First-principles data

formula  space group  case  theory  remark  result
CdInPSe  R3m  holes in the valence band  HSE06 with spin–orbit coupling  -  Seebeck coefficient at 600 K and a carrier concentration of 1e+18 cm⁻³ 594 uV/K; Seebeck coefficient at 600 K and a carrier concentration of 1e+19 cm⁻³ 398 uV/K; Seebeck coefficient at 600 K and a carrier concentration of 1e+20 cm⁻³ 220 uV/K; Seebeck coefficient at 600 K and a carrier concentration of 1e+21 cm⁻³ 92 uV/K
silver(I) orthoborate (Ag₃BO₃)  R3̄c  n-type conduction  HSE06 with spin–orbit coupling  -  Seebeck coefficient at 600 K and a carrier concentration of 1e+18 cm⁻³ -515 uV/K; Seebeck coefficient at 600 K and a carrier concentration of 1e+19 cm⁻³ -318 uV/K; Seebeck coefficient at 600 K and a carrier concentration of 1e+20 cm⁻³ -140 uV/K
Ag2W2O7  P-1  electrons  r2SCAN with spin–orbit coupling  -  Seebeck coefficient at 600 K and a carrier concentration of 1e+18 cm⁻³ -702 uV/K; Seebeck coefficient at 600 K and a carrier concentration of 1e+19 cm⁻³ -503 uV/K; Seebeck coefficient at 600 K and a carrier concentration of 1e+20 cm⁻³ -306 uV/K; Seebeck coefficient at 600 K and a carrier concentration of 1e+21 cm⁻³ -114 uV/K
Ca2Bi2O7  Imma  electrons  HSE06 with spin–orbit coupling  -  Seebeck coefficient at 600 K and a carrier concentration of 1e+18 cm⁻³ -430 uV/K; Seebeck coefficient at 600 K and a carrier concentration of 1e+19 cm⁻³ -238 uV/K; Seebeck coefficient at 600 K and a carrier concentration of 1e+20 cm⁻³ -84 uV/K
Rb2HgSnTe4  I-42m  electrons  r2SCAN with spin–orbit coupling  The undoped crystal's own electrons and holes change the coefficient by 10 μV/K or more up to 10¹⁸ per cm³ at 900 K, and the second set's often at heavier doping and lower temperature too. Those values hang on the gap, and on giving electrons and holes the same relaxation time. r2SCAN usually makes a gap too narrow. HSE06 gives these bands a gap of 1.00 eV  Seebeck coefficient at 600 K and a carrier concentration of 1e+18 cm⁻³ -427 uV/K; Seebeck coefficient at 600 K and a carrier concentration of 1e+19 cm⁻³ -239 uV/K; Seebeck coefficient at 600 K and a carrier concentration of 1e+20 cm⁻³ -93 uV/K
Hf2Ni2GaSb  I-42d  electrons  HSE06 with spin–orbit coupling  -  Seebeck coefficient at 600 K and a carrier concentration of 1e+18 cm⁻³ -431 uV/K; Seebeck coefficient at 600 K and a carrier concentration of 1e+19 cm⁻³ -404 uV/K; Seebeck coefficient at 600 K and a carrier concentration of 1e+20 cm⁻³ -221 uV/K; Seebeck coefficient at 600 K and a carrier concentration of 1e+21 cm⁻³ -73 uV/K
pyrite-type SnO2  Pa-3  holes  HSE06 with spin–orbit coupling  -  Seebeck coefficient at 600 K and a carrier concentration of 1e+18 cm⁻³ 860 uV/K; Seebeck coefficient at 600 K and a carrier concentration of 1e+19 cm⁻³ 661 uV/K; Seebeck coefficient at 600 K and a carrier concentration of 1e+20 cm⁻³ 463 uV/K; Seebeck coefficient at 600 K and a carrier concentration of 1e+21 cm⁻³ 264 uV/K
CaThBr₆  Pmma  holes in the valence band  r2SCAN with spin–orbit coupling  -  Seebeck coefficient at 600 K and a carrier concentration of 1e+18 cm⁻³ 619 uV/K; Seebeck coefficient at 600 K and a carrier concentration of 1e+19 cm⁻³ 421 uV/K; Seebeck coefficient at 600 K and a carrier concentration of 1e+20 cm⁻³ 227 uV/K; Seebeck coefficient at 600 K and a carrier concentration of 1e+21 cm⁻³ 67 uV/K
dipotassium sulfite (K₂SO₃)  P3̄m1  holes in the valence band  r2SCAN with spin–orbit coupling  The holes are so heavy that they may hop rather than move in bands, which the calculation assumes  Seebeck coefficient at 600 K and a carrier concentration of 1e+18 cm⁻³ 821 uV/K; Seebeck coefficient at 600 K and a carrier concentration of 1e+19 cm⁻³ 622 uV/K; Seebeck coefficient at 600 K and a carrier concentration of 1e+20 cm⁻³ 424 uV/K; Seebeck coefficient at 600 K and a carrier concentration of 1e+21 cm⁻³ 229 uV/K
HoCuPb  P6₃mc  n-type conduction  HSE06  -  Seebeck coefficient at 600 K and a carrier concentration of 1e+18 cm⁻³ -19 uV/K; Seebeck coefficient at 600 K and a carrier concentration of 1e+19 cm⁻³ -19 uV/K; Seebeck coefficient at 600 K and a carrier concentration of 1e+20 cm⁻³ -20 uV/K; Seebeck coefficient at 600 K and a carrier concentration of 1e+21 cm⁻³ -21 uV/K
PbV2O6  C2/m  holes  r2SCAN with spin–orbit coupling  -  Seebeck coefficient at 600 K and a carrier concentration of 1e+18 cm⁻³ 761 uV/K; Seebeck coefficient at 600 K and a carrier concentration of 1e+19 cm⁻³ 563 uV/K; Seebeck coefficient at 600 K and a carrier concentration of 1e+20 cm⁻³ 364 uV/K; Seebeck coefficient at 600 K and a carrier concentration of 1e+21 cm⁻³ 166 uV/K
SrBr₂·H₂O  Pnma  n-type conduction  HSE06 with spin–orbit coupling  -  Seebeck coefficient at 600 K and a carrier concentration of 1e+18 cm⁻³ -434 uV/K; Seebeck coefficient at 600 K and a carrier concentration of 1e+19 cm⁻³ -241 uV/K; Seebeck coefficient at 600 K and a carrier concentration of 1e+20 cm⁻³ -87 uV/K
CsMo₃S₃  P6₃/m  n-type conduction  HSE06 with spin–orbit coupling  -  Seebeck coefficient at 600 K and a carrier concentration of 1e+18 cm⁻³ -2 uV/K; Seebeck coefficient at 600 K and a carrier concentration of 1e+19 cm⁻³ -4 uV/K; Seebeck coefficient at 600 K and a carrier concentration of 1e+20 cm⁻³ -8 uV/K
CsAu₃Se₂  P3̄m1  n-type conduction  r2SCAN with spin–orbit coupling  -  Seebeck coefficient at 600 K and a carrier concentration of 1e+18 cm⁻³ -621 uV/K; Seebeck coefficient at 600 K and a carrier concentration of 1e+19 cm⁻³ -423 uV/K; Seebeck coefficient at 600 K and a carrier concentration of 1e+20 cm⁻³ -235 uV/K; Seebeck coefficient at 600 K and a carrier concentration of 1e+21 cm⁻³ -93 uV/K
Ge₃AsP₂  C2/m  holes in the valence band  r2SCAN with spin–orbit coupling  The undoped crystal's own electrons and holes change the coefficient by 10 μV/K or more up to 10¹⁹ per cm³ at 900 K, and the second set's often at heavier doping and lower temperature too. Those values hang on the gap, and on giving electrons and holes the same relaxation time. r2SCAN usually makes a gap too narrow. HSE06 gives these bands a gap of 1.07 eV  Seebeck coefficient at 600 K and a carrier concentration of 1e+18 cm⁻³ 538 uV/K; Seebeck coefficient at 600 K and a carrier concentration of 1e+19 cm⁻³ 345 uV/K; Seebeck coefficient at 600 K and a carrier concentration of 1e+20 cm⁻³ 161 uV/K; Seebeck coefficient at 600 K and a carrier concentration of 1e+21 cm⁻³ 35 uV/K
RbSn2(PO4)3  R-3  electrons  r2SCAN with spin–orbit coupling  -  Seebeck coefficient at 600 K and a carrier concentration of 1e+18 cm⁻³ -501 uV/K; Seebeck coefficient at 600 K and a carrier concentration of 1e+19 cm⁻³ -305 uV/K; Seebeck coefficient at 600 K and a carrier concentration of 1e+20 cm⁻³ -129 uV/K